Calculated properties

At the a dielectric-dependent hybrid + spin-orbit coupling level, PbZr0.75Sn0.25O3/PbZrO3, strained to PbZr0.75Sn0.25O3 (001) shows a hole barrier from PbZr0.75Sn0.25O3 into PbZrO3 of -0.091 eV, a calculated band gap of PbZr0.75Sn0.25O3 of 3.600 eV and a calculated band gap of PbZrO3 of 3.611 eV.
At the DFT-r2SCAN level, La3Mg3Ir2Au [P-62m] shows a colour parameter L* of 79, a CIELAB a* of 1, a CIE b* of 1 and a CIELAB chroma of 2.